Formula; Space group; Theory; Result
ScPd5H4; Cmmm; DFT-r2SCAN; conventional cell volume (Z = 2) 207.0 Å³
Lu2RbF7; C2/c, #15; DFT-r2SCAN; "conventional cell volume (Z = 4) 630.0 Å³; volume per atom 15.75 Å³"
AlGaMn2; Pmmm, #47; DFT-r2SCAN; "unit cell volume 56.08 Å³; number of formula units Z 1"
RhFeBaP2; I-4m2, #119; DFT-PBEsol; unit-cell volume (Z = 2) 182.9 Å³
Ga3InAsSb3; Cm, #8; DFT-HSE06; "volume of the conventional unit cell 373.2 Å³; number of atoms in the cell 16; volume per atom 23.33 Å³"
Ca2Rh3; Immm; DFT-r2SCAN; conventional cell volume (10 atoms) 203.4 Å³
Ni2KSe2; I4/mmm, #139; DFT-PBEsol; unit cell volume (Z = 2) 191.9 Å³
NpAu2AgSe6; C2/m, #12; r2SCAN+rVV10; "unit cell volume 472.2 Å³; number of formula units Z 2"
Ru3PtGeSi3; P4mm; DFT-PBEsol; unit cell volume (8 atoms) 104.6 Å³
CoNi2Na3O6; C2/m, #12; DFT-r2SCAN; "volume of the conventional unit cell 230.2 Å³; number of formula units Z 2; volume per atom 9.590 Å³"
AgOs3Re2; P-6m2, #187; r2SCAN+rVV10; "cell volume V 87.84 Å³; number of formula units Z 1; volume per atom 14.64 Å³"
Sc3S2N; Immm, #71; DFT-PBE; unit cell volume (Z = 2) 188.4 Å³